Computed values

Calculations on Rb3NbSe4 (I-43m) with r2SCAN+rVV10 yield an energy above hull of 50 meV/atom, a cohesive energy of 3.80 eV/atom and a density of 3.96 g/cm³.
With r2SCAN+rVV10, we obtain for C8H13CuN5O7 (P-1, #2) an energy above hull of 154 meV/atom, a cohesive energy of 4.66 eV/atom and a density of 1.96 g/cm³.
Calculations on C7H6BNO2 (P21/c, #14) with r2SCAN+rVV10 yield an energy above hull of 244 meV/atom, a cohesive energy of 5.36 eV/atom and a density of 1.50 g/cm³.
With DFT-r2SCAN, we obtain for USc2Ra3O9 (P-3m1, #164) an energy above hull of 0.0 meV/atom, a cohesive energy of 6.36 eV/atom, a density of 8.23 g/cm³ and a formation energy with spin-orbit coupling of -3.479 eV/atom.
With r2SCAN+rVV10, we obtain for YCa2NaCl8 (P2/m, #10) an energy above hull of 17 meV/atom, a cohesive energy of 4.35 eV/atom and a density of 2.43 g/cm³.
Calculations on AgTl2Rb3Br6 (C2/m, #12) with r2SCAN+rVV10 yield an energy above hull of 54 meV/atom, a cohesive energy of 2.94 eV/atom, a density of 4.91 g/cm³ and a formation energy with spin-orbit coupling of -1.305 eV/atom.
With DFT-r2SCAN, we obtain for TaCsCl2F4 (P42/mcm, #132) an energy above hull of 26 meV/atom, a cohesive energy of 4.80 eV/atom, a density of 3.74 g/cm³ and a formation energy with spin-orbit coupling of -2.950 eV/atom.